| Crystal | Space group | Functional | Result |
|---|---|---|---|
| Rh5Co | P4/mmm | PBEsol+SOC | magnetic moment 0.00 μB/formula unit |
| Y₂AgCuO₄ | Pmm2, No. 25 | r2SCAN | total moment μ_tot 0.00 μB per formula unit |
| Nb₄BeSi | P4/mcc, No. 124 | r2SCAN | magnetic moment per formula unit 0.00 μB |
| CoAg₇ | Fmmm, No. 69 | r2SCAN | total magnetic moment per formula unit 0.00 μB |
| LiRaCl3 | Pm-3m | r2SCAN | total spin moment 0.00 μB per formula unit |
| BaS₂ | C2/c, No. 15 | rev-vdW-DF2 | magnetic moment per formula unit 0.00 μB |
| infinite-layer CaCuO₂ | - | r2SCAN+U | total spin moment 0.00 μB per formula unit |
| Sr₃Mn₂AlO₉ | P3̄m1, No. 164 | r2SCAN+U | total spin moment per formula unit 0.00 μB |
| Ti₄Zn₃Al | Pmmm, No. 47 | r2SCAN | M_tot per f.u. 0.00 Bohr magnetons |
| W₃TeSe₅ | Cm, No. 8 | r2SCAN+rVV10 | magnetic moment per formula unit 0.00 μB |
| NbMnIr₆ | P6̄m2, No. 187 | r2SCAN | magnetic moment per formula unit 0.00 μB |
| MnRh2H | I-4m2 | r2SCAN | magnetic moment 0.00 μB/formula unit |